Simulation summary

a-Ge₂₀As₃₀Se₅₀, electrons trapped by the film itself, mean over sites
functional: HSE06
remark: this method missed its lab check; a learned potential made the glass
(0/−1) thermodynamic transition level above the valence band edge: 1.27 eV
(0/−1) thermodynamic transition level below the conduction band edge: 0.43 eV
(−1/−2) thermodynamic transition level above the valence band edge: 1.15 eV
(−1/−2) thermodynamic transition level below the conduction band edge: 0.55 eV
(0/−2) thermodynamic transition level above the valence band edge: 1.21 eV
(0/−2) thermodynamic transition level below the conduction band edge: 0.49 eV

Cd₂Ge₂As₃P (space group C2), C-on-As substitution, site 4c at 0.25 0.26 0.72
functional: HSE06
(0/−1) thermodynamic transition level above the valence band edge: 0.02 eV
(0/−1) thermodynamic transition level below the conduction band edge: 0.80 eV

Cu₂WO₄ (space group P1̄), H interstitial
functional: DD-RSH-CAM
(+1/0) thermodynamic transition level above the valence band edge: 1.69 eV
(+1/0) thermodynamic transition level below the conduction band edge: 1.54 eV
(0/−1) thermodynamic transition level above the valence band edge: 2.98 eV
(0/−1) thermodynamic transition level below the conduction band edge: 0.26 eV

yttrium carbonate (space group I2₁3), Cl-on-O substitution, site 12b at 0.48 0 0.25
functional: r²SCAN with HSE06 band edges
remark: further charges may be stable
(+1/0) thermodynamic transition level above the valence band edge: 4.21 eV
(+1/0) thermodynamic transition level below the conduction band edge: 3.52 eV
(0/−1) thermodynamic transition level above the valence band edge: 4.53 eV
(0/−1) thermodynamic transition level below the conduction band edge: 3.20 eV

Li₅TlO₄ (space group P4₂/nmc), Li self-interstitial
functional: DD-RSH-CAM
remark: further charges may be stable
(+1/0) thermodynamic transition level above the valence band edge: 4.37 eV
(+1/0) thermodynamic transition level below the conduction band edge: 0.51 eV

a-In–Ga–Zn–O (14.3 at.% In, 14.3 at.% Ga, 14.3 at.% Zn and 57.1 at.% O), point defect Sr_Zn, arithmetic mean over sites
functional: r2SCAN
remark: the same calculation in HSE06 failed its lab check; a learned potential made the glass
(+1/0) thermodynamic transition level above the valence band edge: 0.02 eV

zinc diarsenide (space group P4₃2₁2), O-on-As substitution, site 8b at 0.0 0.98 0.87
functional: HSE06
(+1/0) thermodynamic transition level above the valence band edge: 0.84 eV
(+1/0) thermodynamic transition level below the conduction band edge: 0.89 eV
(0/−1) thermodynamic transition level above the valence band edge: 0.95 eV
(0/−1) thermodynamic transition level below the conduction band edge: 0.78 eV

hexagonal gallium nitride, vacancy–Al defect pair (Vac_N–Al_Ga)
functional: HSE06
(+3/+1) thermodynamic transition level above the valence band edge: 0.53 eV
(+3/+1) thermodynamic transition level below the conduction band edge: 2.67 eV
(+1/0) thermodynamic transition level above the valence band edge: 3.17 eV
(+1/0) thermodynamic transition level below the conduction band edge: 0.02 eV

HfZrO4 (space group Pc), Ta on Hf's site next to Y on Zr's site, an ordered alloy
functional: HSE06
remark: some electrons of Ta_Hf–Y_Zr(-3) may be the host's own; some electrons of Ta_Hf–Y_Zr(-4) may be the host's own
(−3/−4) thermodynamic transition level above the valence band edge: 5.30 eV
(−3/−4) thermodynamic transition level below the conduction band edge: 0.28 eV

MoO3-II (space group P21/m), Ni on Mo's site
functional: r²SCAN+rVV10 with HSE06 band edges
(+1/0) thermodynamic transition level above the valence band edge: 1.17 eV
(+1/0) thermodynamic transition level below the conduction band edge: 2.11 eV
(0/−1) thermodynamic transition level above the valence band edge: 2.30 eV
(0/−1) thermodynamic transition level below the conduction band edge: 0.99 eV
(−1/−2) thermodynamic transition level above the valence band edge: 2.67 eV
(−1/−2) thermodynamic transition level below the conduction band edge: 0.62 eV

bismuth pyrotitanate (space group C2/m), Pb-on-Bi substitution
functional: HSE06
(+1/−1) thermodynamic transition level above the valence band edge: 1.13 eV
(+1/−1) thermodynamic transition level below the conduction band edge: 2.72 eV

La2Ti2O5S2 (space group I4/mmm), S vacancy
functional: r²SCAN with HSE06 band edges
remark: further charges may be stable; By its imaginary polar vibration the perfect crystal would distort at 0 K, and these numbers are for the undistorted form
(+2/+1) thermodynamic transition level above the valence band edge: 2.07 eV
(+2/+1) thermodynamic transition level below the conduction band edge: 0.00 eV
(+1/0) thermodynamic transition level above the valence band edge: 2.07 eV
(+1/0) thermodynamic transition level below the conduction band edge: 0.00 eV

a-Ge₃₃.₃₃O₆₆.₆₇, F-on-O substitution, mean over sites
functional: HSE06
remark: this method failed its lab check; a learned potential made the glass
(+1/0) thermodynamic transition level above the valence band edge: 3.94 eV
(+1/0) thermodynamic transition level below the conduction band edge: 1.28 eV
(0/−1) thermodynamic transition level above the valence band edge: 3.66 eV
(0/−1) thermodynamic transition level below the conduction band edge: 1.57 eV
(+1/−1) thermodynamic transition level above the valence band edge: 3.80 eV
(+1/−1) thermodynamic transition level below the conduction band edge: 1.42 eV

stannite CuZn₂GaSe₄ (space group I4̄2m), Cu vacancy defect
functional: DD-RSH-CAM
(0/−1) thermodynamic transition level above the valence band edge: 0.06 eV
(0/−1) thermodynamic transition level below the conduction band edge: 2.37 eV

Hg2GeO4 (space group Fddd), Ge vacancy
functional: r²SCAN+rVV10 with HSE06 band edges
remark: further charges may be stable
(−1/−2) thermodynamic transition level above the valence band edge: 2.13 eV
(−1/−2) thermodynamic transition level below the conduction band edge: 0.15 eV

Hf7ZrO16 (space group P-1), Nb on Hf's site, site 2i at 0.33 0.09 0.97
functional: HSE06
(+1/0) thermodynamic transition level above the valence band edge: 3.52 eV
(+1/0) thermodynamic transition level below the conduction band edge: 2.07 eV
(0/−1) thermodynamic transition level above the valence band edge: 4.26 eV
(0/−1) thermodynamic transition level below the conduction band edge: 1.32 eV

rubidium tetrabromoaurate (space group P2₁/c), H interstitial
functional: DD-RSH-CAM
remark: further charges may be stable
(+1/0) thermodynamic transition level above the valence band edge: 1.96 eV
(+1/0) thermodynamic transition level below the conduction band edge: 1.46 eV
(0/−1) thermodynamic transition level above the valence band edge: 3.08 eV
(0/−1) thermodynamic transition level below the conduction band edge: 0.33 eV

Zr₅Ti₇O₂₄ (space group Pc), O vacancy defect, site 2a at 0.06 0.34 0.33
functional: r²SCAN with HSE06 band edges
remark: further charges may be stable
(+2/+1) thermodynamic transition level above the valence band edge: 3.61 eV
(+2/+1) thermodynamic transition level below the conduction band edge: 1.23 eV
(+1/0) thermodynamic transition level above the valence band edge: 3.75 eV
(+1/0) thermodynamic transition level below the conduction band edge: 1.08 eV

alpha-NaFeO2-type SrHfN₂, Nb-on-Hf substitution
functional: HSE06
(+1/0) thermodynamic transition level above the valence band edge: 1.19 eV
(+1/0) thermodynamic transition level below the conduction band edge: 0.00 eV

PbUO2(SeO3)2 (space group Pmc21), Tl on Pb's site, site 2b at 0.5 0.44 0.2
functional: HSE06
remark: further charges may be stable
(+1/−1) thermodynamic transition level above the valence band edge: 1.32 eV
(+1/−1) thermodynamic transition level below the conduction band edge: 2.22 eV

BaCu6Ge2S8 (space group Pbcm), N on S's site, site 4d at 0.42 0.77 0.25
functional: r²SCAN with HSE06 band edges
remark: further charges may be stable
(0/−1) thermodynamic transition level above the valence band edge: 0.29 eV
(0/−1) thermodynamic transition level below the conduction band edge: 1.80 eV

Cd3BeTe4 (space group P-43m), F on Te's site
functional: HSE06
(+1/−1) thermodynamic transition level above the valence band edge: 1.18 eV
(+1/−1) thermodynamic transition level below the conduction band edge: 0.92 eV

monoclinic ZrO2 (space group P21/c), In on Zr's site
functional: r2SCAN
(0/−1) thermodynamic transition level above the valence band edge: 0.08 eV

a-Al₄₀O₆₀, Ag-on-Al substitution, mean over sites
functional: r2SCAN
remark: the same calculation in HSE06 failed its lab check; a learned potential made the glass
(+1/0) thermodynamic transition level above the valence band edge: 0.12 eV
(0/−1) thermodynamic transition level above the valence band edge: 1.29 eV
(−1/−2) thermodynamic transition level above the valence band edge: 1.69 eV
(0/−2) thermodynamic transition level above the valence band edge: 1.49 eV